PET-OMat-S (machine-learned potential) gives F6 Ga1 In1 Mn1 (space group P312, #149) (+1.5% biaxial strain in the (0001) plane) (remark: without LO-TO splitting) a highest zone-center phonon frequency of 465 cm-1. PBEsol+DMFT at 600 K with a fixed double counting gives Pd3AgSe (space group Pa-3) a magnetic ions' share of the states at the poorer edge of the gap by DMFT, taken as 0 if there is no gap or a wide band sets it of 0.00 %. r²SCAN+rVV10 predicts that Ge1 Lu1 S3 Tl1 (space group P21/m, #11) has a gap slope with pressure of -35.0 meV/GPa, a calculated gap slope with log volume of 1.20 eV, a calculated least direct gap slope with log volume of 1.01 eV and a hydrostatic bulk modulus of 34.4 GPa. r²SCAN+rVV10 predicts that Br1 C9 Cl1 Mg10 N18 (space group P2/m, #10) has a barrier to sliding of 1.28 meV/Å². r²SCAN gives the (110) Pd4 Se1 surface (space group P-421c, #114) a surface energy of 1.2 J/m2. GW (G₀W₀@r²SCAN) gives anti-Ruddlesden-Popper Ba4Sb2O (space group I4/mmm) a calculated least direct gap of 1.51 eV, a quasiparticle weight at valence top of 0.76, a quasiparticle weight at conduction bottom of 0.78, a calculated band gap with spin-orbit coupling of 1.33 eV and a calculated least direct gap with spin-orbit coupling of 1.33 eV. r²SCAN with HSE06 band edges predicts that Sc on the Cu site in Cu1 S2 Sc1 (space group P3m1, #156) (in the growth that favours it most) (remark: further charges may be stable) has a formation energy with Fermi level at valence band top (charge +2) of 0.24 eV. r²SCAN+U predicts that Ba2 H1 O9 V3 (space group P21/m, #11) has a density of 4.63 g/cm³ and an energy above competing phases of -30 meV/atom. r²SCAN gives the (010) F6 Ge1 Ti1 surface (space group Cc, #9) a surface ionization energy of 8.9 eV. r²SCAN shifted to the HSE06 gap gives KNa3Au2As2 (space group Pm) an onset of direct absorption at 10 per μm of 1.47 eV and an efficiency of an ideal solar cell 0.5 μm thick by direct absorption of 22.1 %. PET-OMat-S (machine-learned potential) predicts that Al1 In4 N5 (space group R3m, #160) (-4.5% uniaxial strain along [1-100], other dimensions held) has an energy relative to the unstrained cell of 21.55 meV/atom and a uniaxial stress, positive in tension of -10.44 GPa. HSE06 + spin-orbit coupling predicts that holes in In2SiF6 (space group Fmmm) has a Seebeck coefficient at 600 K (doping 1e+18 per cm³) of 606 μV/K, a Seebeck coefficient at 600 K (doping 1e+19 per cm³) of 408 μV/K, a Seebeck coefficient at 600 K (doping 1e+20 per cm³) of 214 μV/K and a Seebeck coefficient at 600 K (doping 1e+21 per cm³) of 65 μV/K. r²SCAN gives Ga12 La4 Rh1 (space group Im-3m, #229) a unscreened plasma energy of free electrons of 3.79 eV, a lowest plasmon of 13.64 eV, a plasmonic quality −ε1/ε2 at 633 nm of 0.17, a sunlight absorbed by an opaque piece of 35 %, a daylight through a 10 nm film of 15 % and a mean interband ε2 from 800 to 2500 nm of 48. HSE06 + spin-orbit coupling gives As1 Sr1 (space group P-62m, #189) a undoped Seebeck coefficient with scattering by density of states (300 K) of -638 μV/K, a undoped Seebeck coefficient with scattering by density of states (600 K) of -349 μV/K and a undoped Seebeck coefficient with scattering by density of states (900 K) of -257 μV/K. HSE predicts that Mn1 Pa2 S6 Tl2 (space group C2/m, #12) has a calculated band gap of 1.6 eV. HSE06 + spin-orbit coupling gives electrons in HgGeS (space group P3m1) a Seebeck coefficient at 600 K (doping 1e+18 per cm³) of -514 μV/K, a Seebeck coefficient at 600 K (doping 1e+19 per cm³) of -318 μV/K, a Seebeck coefficient at 600 K (doping 1e+20 per cm³) of -139 μV/K and a Seebeck coefficient at 600 K (doping 1e+21 per cm³) of -46 μV/K.